Computed values

formula; symmetry; system; theory; remark; result
Cu(111) bonded to Si-ended W5Si3(110); -; -; r²SCAN+rVV10; -; "work of separation (WoS) 3.18 J/m^2; adhesion energy W_ad (capped at twice the metal's surface energy) 3.18 J/m^2; Young's contact angle 44 degrees; interlayer distance at the interface 1.50 Å"
CsNa2Cl3·2H2O; No. 15; positive charge carriers (holes); r²SCAN + spin-orbit coupling; -; "Seebeck coefficient α for a doping density of 1e+18/cm³ at 600 K 762 μV K⁻¹; Seebeck coefficient α for a doping density of 1e+19/cm³ at 600 K 563 μV K⁻¹; Seebeck coefficient α for a doping density of 1e+20/cm³ at 600 K 364 μV K⁻¹; Seebeck coefficient α for a doping density of 1e+21/cm³ at 600 K 156 μV K⁻¹"
MgHg2CdS4; I-42m; -; r²SCAN + spin-orbit coupling; The undoped crystal's own electrons and holes change the coefficient by 10 μV/K or more up to 10¹⁸ per cm³ at 900 K, and the second set's often at heavier doping and lower temperature too. Those values hang on the gap, and on giving electrons and holes the same relaxation time. r2SCAN usually makes a gap too narrow. HSE06 gives these bands a gap of 1.74 eV; "600 K conductivity-to-relaxation-time ratio (undoped) 8.2e-05 ×10¹⁸ per Ω m s; 900 K conductivity-to-relaxation-time ratio (undoped) 0.0064 ×10¹⁸ per Ω m s"
Ba16Re6O37; C2/m; -; DFT (r2SCAN); -; "electron DOS effective mass 1.7 m_0; conduction-band effective DOS at 300 K 5.5e+19 cm⁻³; energy separation to the next conduction band 0.20 eV; m_h 1.6 m_0; m*_DOS,h 4.0 m_0; VB effective density of states at 300 K 2e+20 cm⁻³"
Ag2In9Rb; No. 141; -; r²SCAN with the coupling to phonons; -; linear specific heat coefficient at the r2SCAN level 27.67 mJ/(mol K²)
Cu3NbO8Ta; No. 1; -; r²SCAN+U; -; "average Bader charge of Cu 1.26 e; average Bader charge of Ta 2.98 e; average Bader charge of Nb 2.84 e; average Bader charge of O -1.20 e"
Al2Cu2SeTe3; No. 5; -; r²SCAN+rVV10; -; "mass per unit volume 5.23 g/cc; energy relative to the most stable decomposition products 13 meV atom⁻¹; energy of cohesion 3.72 eV/atom"
Mg3NiO4; No. 139; -; r²SCAN+U+rVV10; -; V/N 9.2 A^3/atom
P-3m1 Mg3Sb2(10-11) on F-43m CdSe(100); -; -; r²SCAN+rVV10; -; "work of interfacial separation 0.71 J/m^2; shortest interatomic distance across the interface 2.58 Å; interface dipole potential step ΔV -0.53 eV"
As2La3Se; No. 71; -; r²SCAN+rVV10; -; "principal component of the electric field gradient at the arsenic site 0.85 ×10²¹ V/m²; asymmetry parameter η of the As EFG tensor 0.81; magnitude of e²qQ/h at the As site 6.41 MHz; highest nuclear quadrupole resonance frequency of arsenic 3.54 MHz; principal component of the electric field gradient at the selenium site -1.21 ×10²¹ V/m²; asymmetry parameter η of the Se EFG tensor 0.98"
Bi3S6Sc; No. 148; -; r²SCAN+rVV10; -; "second-order elastic constant C11 76.5 GPa; second-order elastic constant C12 35.2 GPa; second-order elastic constant C13 53.0 GPa; second-order elastic constant C33 71.2 GPa; second-order elastic constant C44 19.8 GPa; second-order elastic constant C14 -2.2 GPa"
TlTaF6; R-3m; -; GW (G0W0@r²SCAN); -; calculated bandgap 9.77 eV
Bi5SnY8; No. 82; -; r²SCAN+rVV10; -; local magnetic moment on Sn -0.08 μ_B
Ag3S4Ta; No. 31; -; DFT (r2SCAN); -; "principal component of the electric field gradient at the tantalum site 1.46 ×10²¹ V/m²; asymmetry parameter η of the Ta EFG tensor 0.05; magnitude of e²qQ/h at the Ta site 112 MHz; highest nuclear quadrupole resonance frequency of tantalum 24.0 MHz"
CoSn4; Fdd2; -; DFT (r2SCAN); -; ρλ along the worst axis 26.2 ×10⁻¹⁶ Ω m²
NTc2; No. 194; -; DFT (r2SCAN); -; calculated bandgap 0.00 eV